First-principles data

Mg-Pd-Pt compound Mg$_4$PdPt$_{15}$ (#123); DFT-r2SCAN; absorptive part of the interband relative permittivity at 3 eV: 12; absorptive part of the interband relative permittivity at 5 eV: 4.7
Pt-Au-Bi compound PtAuBi$_2$ (#164); MS2; calculated bandgap: 0.00 eV
scandium indium oxide Sc$_9$In$_3$O$_2$ (#164); DFT-r2SCAN; resistivity × MFP, worst axis: 44.2 ×10⁻¹⁶ Ω m²; charge-current spin polarization P$_j$: 16 %
niobium ruthenium silicide Nb$_2$Ru$_5$Si (#55); DFT-r2SCAN; formation energy per atom: -0.44 eV per atom
cubic antiperovskite Mg$_3$SbN, at 300 K; DFT-r2SCAN; frequency below which phonons contribute 50% of κ$_L$ in 100 nm grains: 118 1/cm; frequency below which phonons contribute 90% of κ$_L$ in 100 nm grains: 295 1/cm
Y-Co-Zn compound Y$_2$CoZn (#225), Ni incorporated on the Co sublattice, 1 in 8; r²SCAN+rVV10; electronic DOS in a window of about ±0.4 eV centered on the Fermi energy: 0.664 states/eV per atom
Ni3AuN (Pm-3m); DFT-r2SCAN; Ni spin moment magnitude (with SOC): 0.21 Bohr magnetons; total spin moment (SOC included): 0.69 μB per formula unit
scheelite-type NaO4I (I41/a), -0.5% biaxial strain in the (001) plane; DFT-PBEsol; unit-cell edge length a: 5.313 angstrom; unit-cell parameter c: 11.77 angstrom; ρ$_{calc}$: 4.276 g cm⁻³; nearest-neighbor distance averaged over all atoms: 1.911 angstrom; shortest Na–X distance (X in the first shell): 2.499 angstrom; distance from sodium to the furthest atom in its first coordination sphere: 2.554 angstrom [measured: unstrained NaO4I (H0_4, tetragonal, I41/a): density 4.174 g/cm³; unstrained NaO4I (tetragonal, I41/a): a = 5.331, c = 11.954 Å]
Hf-Fe-Zn compound Hf$_6$FeZn$_5$ (#71); DFT-r2SCAN; density of states at the Fermi level with spin-orbit coupling: 0.50 per eV per atom; cohesive energy E$_c$ including the spin-orbit interaction: 4.22 eV per atom
calcium aluminum germanide Ca$_3$Al$_2$Ge$_4$ (#12); DFT-r2SCAN; G: 38.1 GPa; Young modulus: 93.5 GPa; Poisson's ratio σ: 0.23; ρ$_{calc}$: 3.87 g cm⁻³; bulk modulus (K): 55.8 GPa; elastic anisotropy (universal index): 0.64
PbZn$_3$SSe$_3$ (#8); DFT-HSE06; calculated smallest valence-to-conduction band gap at the same k-point: 2.566 eV
SrSbAs (Pm), 121Sb Mössbauer spectrum; r²SCAN+rVV10; mean isomer shift δ with respect to InSb: -0.85 mm/s
amorphous In2O3, Se on O's site, mean over sites; DFT-HSE06 (remark: this method missed its lab check; a learned potential made the glass; often inside a band); vertical trap level above the valence band edge for q = +1 → 0: 2.55 eV; +1 → 0 charge transition level below the conduction band bottom, atoms fixed in the relaxed structure of charge state +1: -0.43 eV
NbV2P (Cmcm); DFT-r2SCAN; G: 114 GPa; Young modulus: 290 GPa
silver cobaltite (#194), F incorporated on the O sublattice, site 4e at 0 0 0.09, in the growth that favours it most; r²SCAN with HSE06 band edges (remark: further charges may be stable); formation energy E$_f$ of the defect with charge +1 for a Fermi level at the top of the valence band: -0.34 eV; formation energy E$_f$ of the defect with charge 0 for a Fermi level at the top of the valence band: 1.69 eV; formation energy E$_f$ of the defect with charge -1 for a Fermi level at the top of the valence band: 5.22 eV
GdCdTiSbO$_7$ (#74); DFT-r2SCAN; calculated smallest direct gap: 3.43 eV; calculated electronic band gap E$_g$ with SOC included: 3.29 eV
ordered Mg$_{0.2}$Zn$_{0.8}$Ag (#123); DFT-r2SCAN; nearest-neighbour Ag–Zn distance: 2.71 angstrom; nearest-neighbour Mg–Ag distance: 2.87 angstrom
yttrium zirconium nitride YZr$_3$N$_4$ (#221); optB88-vdW; electronic DOS in a window of about ±0.4 eV centered on the Fermi energy: 0.297 states/eV per atom
Sr3SiO (Pnma), (010) surface, ending in half a plane of Sr over SrSi, from the bulk band edges; DFT-HSE06; surface EA: 1.55 eV
Li-Mg-Hg-Tl compound Li$_4$Mg$_2$HgTl (#115); DFT-r2SCAN; absorptive part of the interband relative permittivity at 0.5 eV: 67; absorptive part of the interband relative permittivity at 0.75 eV: 36; absorptive part of the interband relative permittivity at 1 eV: 15; absorptive part of the interband relative permittivity at 1.25 eV: 8.1; absorptive part of the interband relative permittivity at 1.5 eV: 4.4; absorptive part of the interband relative permittivity at 2 eV: 1.9
ordered Hg$_{0.25}$Zn$_{0.75}$S (#156), -2% biaxial strain in the (0001) plane; DFT-r2SCAN; frequency of the lowest Γ-point optical mode (negative values denote imaginary frequencies): 27.13 1/cm
Ba$_4$In$_2$Se$_2$S$_5$ (#127); r²SCAN+rVV10; principal EFG component V$_{zz}$ at the In site: 4.76 ×10²¹ V/m²; EFG asymmetry (In): 0.59; magnitude of e²qQ/h at the In site: 88.8 MHz; highest nuclear quadrupole resonance frequency of indium: 14.4 MHz; principal EFG component V$_{zz}$ at the Se site: -18.4 ×10²¹ V/m²; EFG asymmetry (Se): 0.02
Y2Hf2O5Se2 (I4/mmm), Hf vacancy, in the growth that favours it most; r²SCAN with HSE06 band edges (remark: further charges may be stable); formation energy E$_f$ of the defect with charge -3 for a Fermi level at the top of the valence band: 8.48 eV; formation energy E$_f$ of the defect with charge -4 for a Fermi level at the top of the valence band: 9.36 eV
barium zinc germanide BaZnGe (#194); DFT-r2SCAN; (1/ρ)(dρ/dT) at 300 K: 0.35 % per K; electrical resistivity at 77 K: 13 micro-ohm cm; current-weighted electron mean free path at 300 K: 11 nm; Drude relaxation time at 300 K: 21 fs; κ$_e$ (Wiedemann–Franz, 300 K): 11 W/(m K); Drude plasma frequency: 1.9 eV